tetragonal FeNiRh4Al2 (No. 123)
functional: r2SCAN meta-GGA
slope of ln(magnetic moment) vs. ln(volume): 0.45
K: 218 GPa

monoclinic Sr2Ca3Si4 (No. 14)
functional: r2SCAN meta-GGA
slope of ln(magnetic moment) vs. ln(volume): -2.18
K: 42.0 GPa

rhombohedral La5Fe2B6 (No. 166)
functional: r2SCAN meta-GGA
slope of ln(magnetic moment) vs. ln(volume): 1.85
K: 44.7 GPa

rhombohedral La2YNi9 (No. 166)
functional: r2SCAN meta-GGA
slope of ln(magnetic moment) vs. ln(volume): 3.59
K: 126 GPa

tetragonal Sc2N (No. 141)
functional: r2SCAN meta-GGA
slope of ln(magnetic moment) vs. ln(volume): 1.02
K: 119 GPa

cubic Cr4GeTe8 (No. 216)
functional: r2SCAN+rVV10
slope of ln(magnetic moment) vs. ln(volume): 0.61
K: 41.2 GPa

hexagonal EuAuSb (No. 194)
functional: r2SCAN+rVV10
slope of ln(magnetic moment) vs. ln(volume): 0.01
K: 53.4 GPa

tetragonal Ni8In2As (No. 123)
functional: r2SCAN meta-GGA
slope of ln(magnetic moment) vs. ln(volume): 5.49
K: 173 GPa

MgMn2AsO4 (C2/c)
functional: r2SCAN+U
slope of ln(magnetic moment) vs. ln(volume): 0.14
K: 116 GPa

Rb2MnTe2 (Ibam)
functional: r2SCAN+rVV10
slope of ln(magnetic moment) vs. ln(volume): 0.10
K: 19.4 GPa

orthorhombic ordered Hf0.5Zr1.5Co (No. 42)
functional: r2SCAN meta-GGA
slope of ln(magnetic moment) vs. ln(volume): 5.00
K: 113 GPa

tetragonal La2ScSi2 (No. 127)
functional: r2SCAN meta-GGA
slope of ln(magnetic moment) vs. ln(volume): 5.37
K: 70.3 GPa

rhombohedral Cu2Cr3AsS8 (No. 166)
functional: r2SCAN meta-GGA
slope of ln(magnetic moment) vs. ln(volume): 0.71
K: 93.4 GPa

InVSe2 (P-6m2)
functional: r2SCAN meta-GGA
slope of ln(magnetic moment) vs. ln(volume): 2.51
K: 42.5 GPa

hexagonal TiMn6Si6 (No. 191)
functional: r2SCAN meta-GGA
slope of ln(magnetic moment) vs. ln(volume): 1.13
K: 172 GPa

MnSbO4 (I41md)
functional: r2SCAN+U
slope of ln(magnetic moment) vs. ln(volume): 0.37
K: 205 GPa

hexagonal CeNi4B (No. 191)
functional: r2SCAN meta-GGA
slope of ln(magnetic moment) vs. ln(volume): 19.3
K: 168 GPa

Sc3Zr4Ti (Pmm2)
functional: r2SCAN meta-GGA
slope of ln(magnetic moment) vs. ln(volume): 10.4
K: 78.7 GPa